ScNiC (P4<sub>2</sub>/mmc) by DFT-r2SCAN → bare intraband plasma frequency ħω_p 3.68 eV, smallest eigenvalue of the unscreened plasma frequency tensor 0.83 eV, lowest plasmon energy 14.29 eV, threshold photon energy ħω_ib for interband absorption 0.32 eV, opaque-surface solar absorptance α<sub>sol</sub> 50 %, T<sub>lum</sub> (film thickness 10 nm) 32 %
Ba<sub>3</sub>HfSn<sub>2</sub>O<sub>9</sub> (P-3m1) by DFT-r2SCAN → square root of the c-axis mean-square displacement (MSD) of O at 298 K 0.087 Å, u<sub>rms</sub> of O perpendicular to c at 298 K 0.087 Å
YCoSi<sub>2</sub> (Cmcm) by DFT-PBEsol → electron-phonon resistivity at room temperature along the direction of highest conductivity 15.76 micro-ohm cm, electrical resistivity anisotropy ratio (max/min) 4.62, electron-phonon resistivity at 77 K in the Ziman approximation 3.36 micro-ohm cm, phonon-limited temperature coefficient of resistivity α (300 K) 0.377 % per K, Drude relaxation time at room temperature 9.5 fs, unscreened plasma energy ħω_p calculated with the PBEsol functional 4.63 eV
Y5BSe4 (I4/m) by DFT-HSE06 → DOS within ~0.4 eV of E<sub>F</sub> 0.285 states/eV per atom
Ti<sub>2</sub>Be<sub>3</sub>Si (Pmna) by DFT-r2SCAN → magnetic moment 0.00 μ_B/atom
Sc<sub>2</sub>Ni<sub>2</sub>Sn (P4/mbm) by DFT-r2SCAN → rate of change of the top mode's frequency with pressure 3.2 cm-1/GPa, −∂ln ν/∂ln V for the topmost phonon mode 1.50, γ<sub>min</sub> for phonon modes with ω ≥ 50 cm-1 1.0, bulk modulus of elasticity 111 GPa
Y4ScIr5 (P4/mmm) by DFT-r2SCAN → interband ε<sub>2</sub> at 0.5 eV 83, interband ε<sub>2</sub> at 0.75 eV 71, interband ε<sub>2</sub> at 1 eV 43, interband ε<sub>2</sub> at 1.25 eV 28, interband ε<sub>2</sub> at 1.5 eV 18, interband ε<sub>2</sub> at 2 eV 9.4
tetragonal ZnGa<sub>2</sub>S<sub>4</sub> (100) covered by orthorhombic CaTiO<sub>3</sub> (010) by r2SCAN+rVV10 → work of separation per unit area 0.346 J m⁻², minimum distance across the interface d<sub>min</sub> 2.85 Å, dipole-induced potential shift at the interface -0.527 eV
Li<sub>2</sub>VO(SO<sub>4</sub>)<sub>2</sub> (I4cm) by r2SCAN+U and HSE06 → high-frequency dielectric constant ε<sub>∞</sub> 2.53, ionic dielectric constant 2.72, index of refraction 1.59, n<sub>max</sub> − n<sub>min</sub> 0.038, below-gap reflectance 0.052, high-frequency polarizability α<sub>∞</sub> 13.7 Å³ per formula unit
MnFe<sub>2</sub>Ge<sub>3</sub> (Cmmm) by PET-OMat-S (machine-learned potential) → incompressibility 136 GPa
HfO2 (Pca21), Ta on Hf's site next to Zr on Hf's site by DFT-HSE06 → total magnetization for charge state q = +1 0 μ_B, total magnetization for charge state q = 0 1 μ_B, total magnetization for charge state q = -1 2 μ_B, total magnetization for charge state q = -3 0 μ_B
Rb<sub>3</sub>WCl<sub>2</sub>F<sub>6</sub> (P-3m1) by DFT-HSE06 → maximum magnitude of the atomic-sphere moment μ(W) 0.44 μ_B
Ca<sub>3</sub>SiO (Imma), H interstitial by DFT-HSE06 → E(0/+1) - E<sub>VBM</sub> 0.59 eV, E<sub>CBM</sub> - E(0/+1) 0.00 eV
ThSe<sub>3</sub> (P2<sub>1</sub>/m) by r2SCAN and r2SCAN+rVV10 → high-frequency dielectric constant ε<sub>∞</sub> 6.44, ionic dielectric constant 3.63, index of refraction 2.54, n<sub>max</sub> − n<sub>min</sub> 0.423, below-gap reflectance 0.189, high-frequency polarizability α<sub>∞</sub> 17.9 Å³ per formula unit
MgZnO<sub>2</sub> (R-3m) by DFT-r2SCAN → root-mean-square displacement of Mg along one axis at 298 K 0.067 Å, root-mean-square displacement of Zn along one axis at 298 K 0.072 Å, root-mean-square displacement of O along one axis at 298 K 0.069 Å
MgBeMn<sub>2</sub>Al<sub>4</sub>Mo<sub>3</sub>O<sub>16</sub> (P3m1) by DFT-HSE06 → formation energy from the elements -2.54 eV per atom